DFT results

1. Zr3Te (I-4), (100) surface, ending in Zr over Te: r2SCAN E<sub>vac</sub> − E<sub>F</sub> 3.23 eV
2. Rh7Pt2 (P-31m), (2-1-11) surface: r2SCAN E<sub>vac</sub> − E<sub>F</sub> 5.29 eV
3. full-Heusler Ni<sub>2</sub>TiSn, (111) facet, nonmagnetic calculation: r2SCAN E<sub>vac</sub> − E<sub>F</sub> 4.76 eV
4. Ti<sub>6</sub>Ga<sub>2</sub>O (Fm-3m), (111) facet, top layer O, then Ti<sub>3</sub>Ga: r2SCAN E<sub>vac</sub> − E<sub>F</sub> 4.43 eV
5. TmS2 (P4/nmm), (111) surface: r2SCAN+rVV10 E<sub>vac</sub> − E<sub>F</sub> 4.74 eV
6. NiCo<sub>2</sub>Ge<sub>2</sub> (P-6m2), (11-20) facet, film 3.9 angstroms in thickness: HSE06 (remark: not the ground state) E<sub>vac</sub> − E<sub>F</sub> 4.73 eV
7. Au<sub>2</sub>Sb (P6<sub>3</sub>/mmc), (11-20) facet, film 8.3 angstroms in thickness: r2SCAN E<sub>vac</sub> − E<sub>F</sub> 4.74 eV
8. TiGaAl (I41/amd), (001) surface, 18.0 Å film: r2SCAN+SOC E<sub>vac</sub> − E<sub>F</sub> 4.25 eV